Computed values

1. tetragonal Cs₂CaYbBi₂ (P-4m2): r2SCAN+rVV10 me* (∥ ab) 0.30 m_0, c-axis electron effective mass 0.43 m_0
2. half-Heusler TiNiSb (100): r²SCAN surface formation energy 1.37 J/m²
3. orthorhombic Tl₂YNpO₈ (Cmmm): r²SCAN principal EFG component Vzz at the Tl site 33.7 ×10²¹ V/m², EFG asymmetry parameter η at the Tl site 0.40, principal EFG component Vzz at the Y site 13.8 ×10²¹ V/m², EFG asymmetry parameter η at the Y site 0.74
4. BaSrTi₂O₆(110) [perovskite (100)]/YCuS₂(100) stack: r2SCAN+rVV10 W_sep 1.07 J/m², d_min (film–substrate) 2.27 angstrom, potential step due to the interface dipole -1.60 eV
5. orthorhombic Mg₂Ga₂Al₃ (Cmmm): r²SCAN real part of the dielectric function at 633 nm -35, imaginary part of the relative permittivity at 633 nm 24
6. tetragonal CsNdNb₂O₇ (P4/mmm): HSE06 (remark: 4f levels left out) calculated VBM–CBM gap 2.91 eV; vs lab value: CsNdNb2O7 (phase not stated): band gap 3.64 eV (powder)
7. triclinic (O₂)PdF₅ (P1): r2SCAN+rVV10 elastic stiffness constant C44 15.1 GPa, elastic stiffness constant C55 5.8 GPa, elastic stiffness constant C66 11.8 GPa, elastic stiffness constant C14 0.5 GPa, elastic stiffness constant C15 -0.5 GPa, elastic stiffness constant C16 0.1 GPa
8. monoclinic Mo₂Si₂O₇ (C2/m): r2SCANh maximum local magnetic moment 1.71 μ_B, magnetic polarization J 0.00 T
9. monoclinic Na₂PbUTe₄ (P2/m): r2SCAN+rVV10 average electron effective mass 7.30 m_0
10. monoclinic ZnBeS₂ (Cm), holes: HSE06+SOC maximum S²σ/τ at room temperature 12 ×10¹⁰ W/(m K² s), maximum S²σ/τ at 600 K 36 ×10¹⁰ W/(m K² s), maximum S²σ/τ at 900 K 62 ×10¹⁰ W/(m K² s)
11. monoclinic Pb₂Ti₃O₈ (C2/m), H at an interstitial site, growth conditions giving the lowest defect formation energy: r2SCAN+rVV10 with HSE06 band edges formation energy in the +1 charge state with the Fermi level at the valence band maximum -0.81 eV, formation energy in the -1 charge state with the Fermi level at the valence band maximum 3.85 eV
12. Zn2AuInO4 (P63/mmc): r²SCAN volume per atom 13.2 A^3/atom